- Sc2GeP [R-3m]: DFT (r2SCAN) colour CIELAB (L*) 73, colour CIELAB (a*) 6, colour CIELAB (b*) 4, colour CIELAB (C*) 7
- Ba7Ti2Nb4O21 [R-3m], at 600 K: DFT (r2SCAN) frequency below which heat is carried in 100 nm grains (50%) 62 cm-1, frequency below which heat is carried in 100 nm grains (90%) 303 cm-1
- Pd3Se2 [Cmcm, #63]: DFT (r2SCAN) volume 17 Å³ per atom
- BiIn2Te4 [P4/nnc, #126], at T = 300 K: r2SCAN+rVV10 frequency below which heat is carried in 100 nm grains (50%) 27 cm-1, frequency below which heat is carried in 100 nm grains (90%) 112 cm-1
- CrNi8Ir2 [C2/m]: DFT (r2SCAN) net magnetic moment 0.2 μB per atom
- a-Zr63Ti27Al10: DFT (r2SCAN) (remark: a learned potential made the glass; this method failed its lab check) total thermal conductivity (100 K) 1.97 W/(m K), total thermal conductivity (150 K) 2.78 W/(m K), total thermal conductivity (200 K) 3.56 W/(m K), total thermal conductivity (250 K) 4.33 W/(m K), total thermal conductivity (400 K) 6.64 W/(m K), total thermal conductivity (500 K) 8.21 W/(m K)
- CrSi2 [Fddd, #70]: DFT (r2SCAN) lowest optical phonon at the zone centre (negative if imaginary) 185.1 cm⁻¹
- Y6MnGa2 [P-62m, #189]: DFT (r2SCAN) formation energy -0.3 eV per atom